First-principles data

According to r2SCAN meta-GGA, (NO2)2Zr4(NO3)(PO4)2(OH)F10 (P1) has a volume of the unit cell of 622.8 Å³, a number of formula units Z of 1 and a volume per atom of 17.30 Å³. According to DFT (PBEsol), SrMgNiGa (R3m) has a volume of the unit cell (hexagonal axes) of 272.6 Å³ and a number of atoms in the cell of 12. At the r2SCAN meta-GGA level, Y2MnAsO8 (I-4m2) shows a volume of the unit cell (Z = 2) of 313.9 Å³ and a volume per atom of 13.08 Å³. At the DFT (PBEsol) level, Mg3NbAu4 (P4/mmm, no. 123) shows a volume of the unit cell (Z = 1) of 137.1 Å³. At the DFT (PBEsol) level, SrAg2 (C2/c, no. 15) shows a volume of the unit cell (Z = 4) of 294.4 Å³. According to PET-MAD-S 1.6 (machine-learned potential), Zn2SnSiSb2P2 (P1, no. 1) has a volume of the unit cell of 197.3 Å³ and a number of atoms in the cell of 8. At the r2SCAN meta-GGA level, TaCoRhAl (F-43m, no. 216) shows a volume of the unit cell (Z = 4) of 226.1 Å³ and a volume per atom of 14.13 Å³. At the AM05 level, SrPb2S3 (P-3m1, no. 164) shows a volume of the unit cell of 160.4 Å³ and a number of formula units Z of 1.